Ta₇Mo₂Bi [P4/nmm] by r²SCAN+rVV10 -> volume of the conventional unit cell 371.4 Å³, number of formula units Z 2, volume per atom 18.57 Å³
GeV₃O₉ [Cc] by r²SCAN+U -> cell volume V 757.1 Å³, number of formula units Z 4, volume per atom 14.56 Å³
Na₂CO₃ [P6₃/mmc] by DFT-PBEsol -> cell volume 147.0 Å³, number of atoms in the cell 12
TiPtO₄ [I4₁md] by r²SCAN+D3(BJ) -> unit-cell volume (24 atoms) 255.0 Å³
CuO [P4₂/mmc] by DFT-PBEsol -> volume of the conventional unit cell (4 atoms) 42.66 Å³
Ru [Fm3̄m] by GFN1-xTB (tight binding) -> unit cell volume (4 atoms) 56.19 Å³
V₅Si₃ [I4/mcm] by AM05 -> unit cell volume 404.2 Å³, number of formula units Z 4
NiSi₂Sb [P3m1] by r²SCAN+rVV10 -> volume of the conventional unit cell (Z = 2) 152.2 Å³
La3MnInS7 [P63] by DFT-PBEsol (remark: not the ground state) -> cell volume (24 atoms) 547.4 Å³
Ta₃Mn₃Ir₃Al₂Tl [Imm2] by DFT-PBEsol -> volume of the unit cell (Z = 2) 346.7 Å³
Rb4AuI2Cl [P2/m] by PET-OMat-S (machine-learned potential) -> volume of the conventional unit cell (8 atoms) 374.2 Å³
Sc2Hf5ZrN2 [Amm2] by DFT-PBEsol -> cell volume V 360.4 Å³, number of formula units Z 2